DFT results

HSE06 hybrid DFT gives phosphorus replacing aluminum (PAl) in amorphous Al0.5N0.5 (remark: this method missed its lab check in oxides; a learned potential made the glass) a site-to-site standard deviation of the vertical transition level (+1 → +2) relative to the valence band maximum of 0.20 eV, a site-to-site standard deviation of the vertical transition level (+1 → 0) relative to the valence band maximum of 0.30 eV and a site-to-site standard deviation of the vertical transition level (0 → +1) relative to the valence band maximum of 0.31 eV.